First-principles data

clinopyroxene NaScGe2O6 was studied in r2SCAN, where its elongation of the equilibrium shape equals 1.2, its flatness of the equilibrium shape equals 1.11, its share of the equilibrium shape on its main form of face equals 52 %, its mean surface energy of the equilibrium shape equals 0.95 J/m², its formation energy of a 5 nm particle equals -2.325 eV per atom and its sphericity of the equilibrium shape equals 0.872.
Within r2SCAN, ZrCoGe (Pnma) is found to have an elongation of the equilibrium shape of 1.12, a flatness of the equilibrium shape of 1.07, a share of the equilibrium shape on its main form of face of 28 %, a mean surface energy of the equilibrium shape of 1.889 J/m², a formation energy of a 5 nm particle of -0.449 eV per atom and a sphericity of the equilibrium shape of 0.95.